Simulation summary

r2SCAN+D4 predicts that 1T-HfSe<sub>2</sub> has a magnetic moment of 0.00 μB per formula unit.
r2SCAN+U predicts that Li<sub>2</sub>WTcO<sub>6</sub> in R3 has a magnetic moment of 0.00 μB per formula unit.
DFT (r2SCAN) gives K<sub>2</sub>CoSe<sub>2</sub> in Ibam a magnetic moment of 0.00 μB per formula unit.
DFT-PBEsol predicts that Ni<sub>12</sub>In<sub>2</sub>AlGa in I4/mmm (remark: another spin order may be lower) has a magnetic moment of 2.68 μB per formula unit.
r2SCAN+rVV10 gives Cs<sub>3</sub>Pd<sub>2</sub>Hg<sub>7</sub> in I4/mmm a magnetic moment of 0.00 μB per formula unit.
r2SCAN+D4 gives PSCl in Ama2 a magnetic moment of 0.00 μB per formula unit.
DFT (r2SCAN) gives GeB<sub>4</sub>O<sub>8</sub> in C2 a magnetic moment of 0.00 μB per formula unit.
rev-vdW-DF2 predicts that Li<sub>2</sub>ZnF<sub>4</sub> in Cmmm has a magnetic moment of 0.00 μB per formula unit.
r2SCAN+rVV10 predicts that Bi<sub>2</sub>SnO<sub>4</sub> in P2<sub>1</sub> has a magnetic moment of 0.00 μB per formula unit.
r2SCAN+rVV10 predicts that CaYCuCl<sub>6</sub> in P312 has a magnetic moment of 0.00 μB per formula unit.
DFT (r2SCAN) gives Ag<sub>4</sub>CoNi<sub>3</sub>O<sub>8</sub> in C2/m (remark: another spin order may be lower) a magnetic moment of 0.88 μB per formula unit.
r2SCAN+rVV10 gives Sn<sub>2</sub>Sb<sub>2</sub>O<sub>5</sub> in P2/m a magnetic moment of 0.00 μB per formula unit.